According to DFT (r2SCAN), DyCoSn₂ (P1̄) has a field gradient Vzz (Co) of -2.01 ×10²¹ V/m², a field gradient's asymmetry (Co) of 0.28, a quadrupole coupling size (Co) of 20.5 MHz and a highest NQR line (Co) of 4.35 MHz.